[r²SCAN+rVV10] CoAl(110) (Pm-3m)/Al(110) (Fm-3m) junction, lattice match 2: separation work = 2.99 J/m^2, shortest nearest-neighbour distance across the interface = 2.43 Å, ΔΦ (CoAl relative to Al) = 0.771 eV